Simulation summary

LiV2O5 (P1)
functional: r2SCAN+U
cell volume V: 184.5 Å³
number of formula units Z: 2

Hg9O8Cl2 (P-1)
functional: r2SCAN+rVV10
cell volume V (19 atoms): 336.3 Å³

iodine(V) oxide (P21/c, no. 14)
functional: r2SCAN+D4
cell volume V: 426.2 Å³
number of formula units Z: 4

LaLuO2Te (I4mm, no. 107)
functional: SevenNet-l3i5 (machine-learned potential)
cell volume V (10 atoms): 204.4 Å³
volume per atom: 20.44 Å³

NbPtGe (P63mc)
functional: DFT (PBEsol)
cell volume V: 95.29 Å³
number of atoms in the cell: 6

NWZr (P3m1, no. 156)
functional: PET-MAD-S 1.6 (machine-learned potential)
cell volume V: 41.75 Å³
number of formula units Z: 1

LiNa3O6Sn2 (P1, no. 1)
functional: r2SCAN meta-GGA
cell volume V: 167.2 Å³
number of atoms in the cell: 12

AuMgNNi2 (P4/mmm, no. 123)
functional: SG4
cell volume V: 59.20 Å³
number of formula units Z: 1

AgAl6Ni3Pt2 (Amm2, no. 38)
functional: DFT (PBEsol)
cell volume V (24 atoms): 319.8 Å³

CsMoIn2F6 (Fm-3m)
functional: r2SCAN meta-GGA
cell volume V (Z = 4): 873.3 Å³

Br2ClRb3 (P-3m1, no. 164)
functional: DFT-LDA
cell volume V (6 atoms): 213.4 Å³

As2BGa2Sb (Imm2, no. 44)
functional: BEEF-vdW
cell volume V (Z = 2): 265.7 Å³
volume per atom: 22.14 Å³